Simulation summary

- MgGa4Al4 (I4/mmm): r²SCAN magnitude of e²qQ/h at the Ga site 9.62 MHz, highest NQR transition frequency for Ga 5.18 MHz, V_zz(Al) -0.62 ×10²¹ V/m², Al quadrupolar asymmetry parameter η_Q 0.10, magnitude of e²qQ/h at the Al site 2.21 MHz, highest NQR transition frequency for Al 0.663 MHz
- MgMoO4·H2O (P-1): r²SCAN magnitude of e²qQ/h at the Mo site 0.776 MHz, highest NQR transition frequency for Mo 0.228 MHz